DFT-r2SCAN run on Ga3La (C2/m) finished: Ga 4p orbital occupancy per atom = 2.0, band center ε_4p − EF of occupied Ga states = -3.34 eV
r2SCAN+rVV10 run on NaPaSe2 (R-3m) finished: Pa 6d orbital occupancy per atom = 2.6, Pa 5f orbital occupancy per atom = 1.8, band center ε_5f − EF of occupied Pa states = -1.02 eV, Se 4p orbital occupancy per atom = 4.6, band center ε_4p − EF of occupied Se states = -3.88 eV
r2SCAN+rVV10 run on C6H12MgO14P2 (P-1) finished: O 2p orbital occupancy per atom = 4.9, oxygen 2p band centre (filled states only, valence band top at zero) = -3.80 eV
r2SCAN+rVV10 run on C8H8N2O4 (P-1) finished: C 2p orbital occupancy per atom = 2.7, carbon 2p band centre (filled states only, valence band top at zero) = -4.92 eV, H 1s orbital occupancy per atom = 0.7, hydrogen 1s band centre (filled states only, valence band top at zero) = -5.75 eV, O 2p orbital occupancy per atom = 4.4, oxygen 2p band centre (filled states only, valence band top at zero) = -3.60 eV
r2SCAN+rVV10 run on PbNa4Ge2Se6 (C2) finished: Se 4p orbital occupancy per atom = 4.8, selenium 4p band centre (filled states only, valence band top at zero) = -2.03 eV
DFT-r2SCAN run on CsNa3Li12Ge4O16 (I4/m) finished: O 2p orbital occupancy per atom = 5.2, oxygen 2p band centre (filled states only, valence band top at zero) = -1.45 eV
r2SCAN+rVV10 run on PtTi2Te6 (P-31m) finished: Pt 5d orbital occupancy per atom = 8.9, band center ε_5d − EF of occupied Pt states = -4.42 eV, Ti 3d orbital occupancy per atom = 2.8, band center ε_3d − EF of occupied Ti states = -2.65 eV, Te 5s orbital occupancy per atom = 1.9, band center ε_5s − EF of occupied Te states = -11.65 eV
DFT-r2SCAN run on HgLi4As2 (R-3m) finished: Hg 5d orbital occupancy per atom = 9.9, mercury 5d band centre (filled states only, valence band top at zero) = -7.43 eV, As 4s orbital occupancy per atom = 1.7, arsenic 4s band centre (filled states only, valence band top at zero) = -10.25 eV, As 4p orbital occupancy per atom = 4.7, arsenic 4p band centre (filled states only, valence band top at zero) = -1.81 eV
DFT-r2SCAN run on Co2YGeSi (I4mm) finished: Y 4d orbital occupancy per atom = 2.2, band center ε_4d − EF of occupied Y states = -3.03 eV, Co 3d orbital occupancy per atom = 8.0, band center ε_3d − EF of occupied Co states = -2.06 eV, Ge 4s orbital occupancy per atom = 1.3, band center ε_4s − EF of occupied Ge states = -9.57 eV
r2SCAN+U run on Sr2NiNbO6 (C2/m) finished: Ni 3d orbital occupancy per atom = 8.0, band center ε_3d − EF of occupied Ni states = -3.47 eV, Nb 4d orbital occupancy per atom = 2.6, band center ε_4d − EF of occupied Nb states = -4.18 eV, O 2p orbital occupancy per atom = 5.1, band center ε_2p − EF of occupied O states = -2.70 eV
DFT-r2SCAN run on Fe2GeP (P21/c) finished: Fe 3d orbital occupancy per atom = 7.0, band center ε_3d − EF of occupied Fe states = -2.34 eV, Ge 4s orbital occupancy per atom = 1.5, band center ε_4s − EF of occupied Ge states = -8.97 eV, Ge 4p orbital occupancy per atom = 2.9, band center ε_4p − EF of occupied Ge states = -3.82 eV
DFT-r2SCAN run on Ho3Au3Sb4 (I-43d) finished: Sb 5p orbital occupancy per atom = 3.7, antimony 5p band centre (filled states only, valence band top at zero) = -2.74 eV
DFT-r2SCAN run on Er2B2O5Cl2 (Pbam) finished: Cl 3p orbital occupancy per atom = 5.5, chlorine 3p band centre (filled states only, valence band top at zero) = -0.97 eV
r2SCAN+rVV10 run on CdKPS4 (P21/m) finished: K 3p orbital occupancy per atom = 6.0, potassium 3p band centre (filled states only, valence band top at zero) = -13.09 eV, Cd 4d orbital occupancy per atom = 10, cadmium 4d band centre (filled states only, valence band top at zero) = -7.74 eV, P 3p orbital occupancy per atom = 2.8, S 3p orbital occupancy per atom = 4.8
DFT-r2SCAN run on Ga3Ag4Ba2Ge (P-4m2) finished: Ba 5p orbital occupancy per atom = 6.0, band center ε_5p − EF of occupied Ba states = -13.60 eV, Ag 4d orbital occupancy per atom = 9.8, band center ε_4d − EF of occupied Ag states = -5.13 eV, Ga 4s orbital occupancy per atom = 1.6, band center ε_4s − EF of occupied Ga states = -6.06 eV
r2SCAN+rVV10 run on Rb5As2I2 (Cmce) finished: I 5p orbital occupancy per atom = 5.7, band center ε_5p − EF of occupied I states = -3.86 eV
DFT-r2SCAN run on GaZn2Cu (Cmcm) finished: Cu 3d orbital occupancy per atom = 9.7, band center ε_3d − EF of occupied Cu states = -4.29 eV, Zn 3d orbital occupancy per atom = 10, band center ε_3d − EF of occupied Zn states = -8.14 eV, Ga 4s orbital occupancy per atom = 1.5, band center ε_4s − EF of occupied Ga states = -7.13 eV
r2SCAN+rVV10 run on NbKCsSeS2 (P-1) finished: Cs 5p orbital occupancy per atom = 6.0, cesium 5p band centre (filled states only, valence band top at zero) = -8.78 eV, K 3p orbital occupancy per atom = 6.0, potassium 3p band centre (filled states only, valence band top at zero) = -14.22 eV, Nb 4d orbital occupancy per atom = 4.0, Se 4p orbital occupancy per atom = 4.9
DFT-r2SCAN run on Pt2IrV (P4/mmm) finished: V 3d orbital occupancy per atom = 3.8, band center ε_3d − EF of occupied V states = -2.45 eV, Ir 5d orbital occupancy per atom = 8.0, band center ε_5d − EF of occupied Ir states = -3.42 eV, Pt 5d orbital occupancy per atom = 8.9, band center ε_5d − EF of occupied Pt states = -4.32 eV
DFT-r2SCAN run on Cu2GdLaO4 (P-3m1) finished: Gd 4f orbital occupancy per atom = 7.1, gadolinium 4f band centre (filled states only, valence band top at zero) = -3.54 eV, Cu 3d orbital occupancy per atom = 9.5, copper 3d band centre (filled states only, valence band top at zero) = -1.04 eV, O 2p orbital occupancy per atom = 4.9, oxygen 2p band centre (filled states only, valence band top at zero) = -3.29 eV
r2SCAN+rVV10 run on AgCuK4Sb2 (C2/m) finished: Sb 5s orbital occupancy per atom = 1.7, antimony 5s band centre (filled states only, valence band top at zero) = -8.36 eV, Sb 5p orbital occupancy per atom = 4.6, antimony 5p band centre (filled states only, valence band top at zero) = -1.16 eV
r2SCAN+rVV10 run on Sb4As2Se3 (C2/m) finished: Sb 5s orbital occupancy per atom = 1.9, band center ε_5s − EF of occupied Sb states = -9.03 eV, Sb 5p orbital occupancy per atom = 2.7, As 4s orbital occupancy per atom = 1.8, band center ε_4s − EF of occupied As states = -10.67 eV, As 4p orbital occupancy per atom = 3.5
DFT-r2SCAN run on GaPtRuMg (F-43m) finished: Ru 4d orbital occupancy per atom = 7.8, band center ε_4d − EF of occupied Ru states = -1.71 eV, Pt 5d orbital occupancy per atom = 9.1, band center ε_5d − EF of occupied Pt states = -3.68 eV, Ga 4s orbital occupancy per atom = 1.2, band center ε_4s − EF of occupied Ga states = -7.34 eV
r2SCAN+U run on CoBiF6 (P-1) finished: Bi 6s orbital occupancy per atom = 1.9, bismuth 6s band centre (filled states only, valence band top at zero) = -7.11 eV, Bi 6p orbital occupancy per atom = 0.9, bismuth 6p band centre (filled states only, valence band top at zero) = -4.15 eV, Co 3d orbital occupancy per atom = 6.6, cobalt 3d band centre (filled states only, valence band top at zero) = -5.00 eV